Q: What does r2SCAN+rVV10 give for Cl5CsHgTl2 (space group I4/mcm)?
A: The energy above hull is 9 meV/atom, the cohesive energy is 2.79 eV/atom, the density is 5.68 g/cm³ and the formation energy with spin-orbit coupling is -1.325 eV/atom.

Q: What does DFT-r2SCAN give for dicalcium ruthenate (space group Pbca)?
A: The field gradient Vzz (Ca) is 2.73 ×10²¹ V/m², the field gradient's asymmetry (Ca) is 0.81, the quadrupole coupling size (Ca) is 2.69 MHz, the highest NQR line (Ca) is 0.535 MHz, the field gradient Vzz (Ru) is 9.51 ×10²¹ V/m² and the field gradient's asymmetry (Ru) is 0.10.

Q: What does DFT-r2SCAN give for GaMg4Sr5 (space group P4/mmm)?
A: The unscreened plasma energy of free electrons is 3.90 eV, the least unscreened plasma energy over polarisations is 3.34 eV, the lowest plasmon is 9.61 eV, the plasmonic quality −ε1/ε2 at 633 nm is 0.38, the sunlight absorbed by an opaque piece is 34 % and the daylight through a 10 nm film is 37 %.

Q: What does DFT-r2SCAN give for AlHfZn (space group I4mm)?
A: The density of states within about 0.2 eV of the Fermi level is 0.484 states/eV per atom, the mean Fermi velocity is 5.446 10⁵ m/s, the Drude plasma energy (mean over directions) is 5.128 eV, the Drude plasma energy (in the basal plane) is 5.796 eV, the Drude plasma energy (along c) is 3.418 eV and the resistivity times mean free path, ρλ (mean over directions) is 11.90 10⁻¹⁶ Ω m².

Q: What does DFT-r2SCAN give for O6PdSbSr (space group P312)?
A: The elastic constant (C11) is 194 GPa, the elastic constant (C12) is 119 GPa, the elastic constant (C13) is 63.2 GPa, the elastic constant (C33) is 105 GPa, the elastic constant (C44) is 41.7 GPa and the elastic constant (C15) is -17.2 GPa.

Task: estimate the PBE0 result for Ga on Al's site next to Si on Al's site in wurtzite AlN (space group P63mc).
Answer: binding energy (positive if they attract) (Ga_Al(0) + Si_Al(+1) → Ga_Al–Si_Al(+1)) 0.03 eV and binding energy (positive if they attract) (Ga_Al(0) + Si_Al(-1) → Ga_Al–Si_Al(-1)) 0.26 eV

Q: What does r2SCAN+D3(BJ) give for Se2Te6TiZr3 (space group P2/m) (under biaxial strain of -1% in the (001) plane)?
A: The lowest optical phonon at the zone centre (negative if imaginary) is 41.84 cm⁻¹.

Q: What does DFT-r2SCAN give for V12PdSn3 (space group Pmmm)?
A: The states at the Fermi level is 0.99 per eV per atom.

Q: What does DFT-r2SCAN give for In2RuZr6 (space group P-62m)?
A: The shear modulus is 44.3 GPa, the Young's modulus is 116 GPa, the Poisson ratio is 0.31, the density is 7.38 g/cm³, the hydrostatic bulk modulus is 104 GPa and the universal anisotropy index is 0.10.

Q: What does r2SCAN+rVV10 give for P42/mnm IrO2(110) on Pmn21 Cu2ZnSiS4(110) (remark: this method failed a lab check: work of separation)?
A: The work of separation is 1.13 J/m².

Q: What does DFT-r2SCAN give for Au6Ca2Sn (space group P-3m1)?
A: The mean Bader charge (Ca) is 1.49 e, the mean Bader charge (Au) is -0.61 e and the mean Bader charge (Sn) is 0.66 e.

Task: estimate the DFT-r2SCAN result for ErBO3 (space group C2/c) (at 300 K).
Answer: median free path (heat carriers) 87 nm, median speed (heat carriers) 3.6 km/s and median lifetime (heat carriers) 22 ps

Q: What does DFT-r2SCAN give for Ca2N2Sn3Sr5 (space group Cmmm)?
A: The reflectance (450 nm) is 36 %, the reflectance (550 nm) is 38 %, the reflectance (633 nm) is 36 % and the reflectance (650 nm) is 37 %.

Task: estimate the r2SCAN + spin-orbit coupling result for Ag2BiScS4 (space group P2/m) (remark: The undoped crystal's own electrons and holes change the coefficient by 10 μV/K or more up to 10¹⁸ per cm³ at 900 K, and the second set's often at heavier doping and lower temperature too. Those values hang on the gap, and on giving electrons and holes the same relaxation time. r2SCAN usually makes a gap too narrow. HSE06 gives these bands a gap of 1.15 eV).
Answer: undoped conductivity over relaxation time (best conducting, 600 K) 0.0027 ×10¹⁸ per Ω m s, undoped conductivity over relaxation time (best conducting, 900 K) 0.087 ×10¹⁸ per Ω m s, undoped conductivity over relaxation time (second, 600 K) 0.0014 ×10¹⁸ per Ω m s, undoped conductivity over relaxation time (second, 900 K) 0.054 ×10¹⁸ per Ω m s, undoped conductivity over relaxation time (third, 600 K) 0.00088 ×10¹⁸ per Ω m s and undoped conductivity over relaxation time (third, 900 K) 0.038 ×10¹⁸ per Ω m s

Task: estimate the r2SCAN with HSE06 band edges result for the K_{Ba} defect in Dion–Jacobson Ba2CsO10Ta3 (under the most favorable growth conditions for the defect) (remark: further charges may be stable).
Answer: formation energy with Fermi level at valence band top (charge -1) 2.35 eV

Q: What does optB88-vdW give for alpha-O4Sr2V?
A: The density of states within about 0.2 eV of the Fermi level is 0.317 states/eV per atom, the spin polarisation near the Fermi level is 83.20 % and the largest spin moment on one atom is 0.728 μB.